formula; space group; system; method; remark; surface energy [J/m²]
Sr3Zr4V(AsO4)8; C2; (10-1) surface; r2SCAN meta-GGA; -; 0.6
Zr₂Hf₃Sc(303̄1) surface; P6̄2m, no. 189; -; r2SCAN meta-GGA; -; 1.9
ZrTi3Ge2; I4mm; (100) surface, 7.4 Å film; r2SCAN meta-GGA; -; 2.1
Mg4TeSe2S; P-4m2; (113) surface; r2SCAN meta-GGA; -; 0.6
Ga₂Th(105) surface; I4₁/amd, no. 141; -; r2SCAN meta-GGA; -; 1.4
Hf₂Sb₃Te(201̄) surface; Cm, no. 8; -; r2SCAN+rVV10; -; 0.8
antifluorite Rb₂Te(111) surface; Fm3̄m, no. 225; -; r2SCAN meta-GGA; -; 0.1
Ga₃PdSm₂(201̄) surface; Cm, no. 8; -; r2SCAN meta-GGA; -; 1.0
Zn₂PtZr(110) surface; F4̄3m, no. 216; d_slab = 6.7 Å; SevenNet-l3i5 (machine-learned potential); -; 0.8
BiSbCl₈(111) surface; P2₁/c, no. 14; -; r2SCAN+rVV10; may be polar; 0.2
PbO2; Pnma; (100) surface, 16.3 Å film; MS-B86bl; doubtful: it includes the strain energy of another functional's geometry; 0.4
AlGaZnSe₄(101) surface; I4̄, no. 82; -; r2SCAN meta-GGA; -; 0.5
Al₅Ba₄(0001) surface; P6₃/mmc, no. 194; Ba-terminated, with Al beneath; r2SCAN meta-GGA; -; 0.4
MgOsO4; Cmmm; (201) surface; r2SCAN meta-GGA; may be polar; 1.1
In₉Ni₂K(101̄0) surface; P6/mmm, no. 191; without spin polarization; r2SCAN meta-GGA; -; 0.6
A15 SnZr₃(221) surface; -; -; r2SCAN meta-GGA; -; 1.6
Li₂SiO₃(110) surface; Cmc2₁, no. 36; d_slab = 14.0 Å; DFT (PBEsol); -; 1.0
Ga₂Zn₄NbTa(001) surface; P4/mmm, no. 123; -; r2SCAN meta-GGA; -; 1.8
MoAs₂(110) surface; C2/m, no. 12; d_slab = 9.1 Å; r2SCAN meta-GGA; -; 1.1
Ga₇PdBa₂(001) surface; P4̄m2, no. 115; -; r2SCAN meta-GGA; -; 0.8
K4Hf5O12; P-3m1; (10-11) surface; r2SCAN meta-GGA; -; 1.0
BeGeN₂(320) surface; Pna2₁, no. 33; -; r2SCAN meta-GGA; may be polar; 2.4
Ta₂TiCO₂(111) surface; Amm2, no. 38; -; r2SCAN meta-GGA; -; 2.0
ZrSi₂(101) surface; P4₂/nmc, no. 137; -; r2SCAN meta-GGA; -; 1.8